Computed values

Compound  Space group  Functional  Wavelength of the reflectance dip [nm]  dip reflectance [%]
La$_{4}$Te$_{3}$  I-43d  r2SCAN+rVV10  400  18
RbPdTe  C2/m  r2SCAN+rVV10  530  14
AgPd$_{4}$Te$_{8}$  F-43m  r2SCAN+rVV10  620  49
BaCuP$_{2}$  Cmcm  r2SCAN  510  33
MgInTe2  R-3m  r2SCAN+rVV10  420  23
Ca$_{2}$PdSi$_{2}$  P4/mbm  r2SCAN  520  46
BaMgPt  Pnma  r2SCAN  460  34
Sc5ZrRh6  Cmmm  r2SCAN  420  30
Rh$_{2}$CuBi  Fm-3m  r2SCAN  480  43
La$_{3}$Pd$_{4}$Au$_{2}$  C2/m  r2SCAN  670  44
UNI  P4/nmm  r2SCAN+rVV10  560  17
SrLaBi  P4/nmm  r2SCAN+rVV10  540  33
CaLaMg$_{2}$Ni  P4/mmm  r2SCAN  390  48
RuRhAl2  P4/mmm  r2SCAN  660  35
TlCu$_{3}$Te$_{3}$  R-3  r2SCAN+rVV10  550  19
LaMgPt$_{2}$Ga  I-4m2  r2SCAN  480  34
Zr$_{2}$Se$_{2}$S  C2/m  r2SCAN  530  21
CaCo$_{2}$Si$_{2}$  I4/mmm  r2SCAN  520  34
Mo$_{2}$NiPt  Pmmn  r2SCAN  620  59
Sr2RhGa  R3m  r2SCAN+rVV10  480  48
CaCo  R-3m  r2SCAN+rVV10  390  40
Ta$_{2}$IrPd$_{6}$  C2/m  r2SCAN  410  54
Ca$_{3}$Ga$_{4}$Si$_{2}$  C2/m  r2SCAN  740  46
Cs$_{2}$AgInAt$_{6}$  Fm-3m  r2SCAN+rVV10  540  14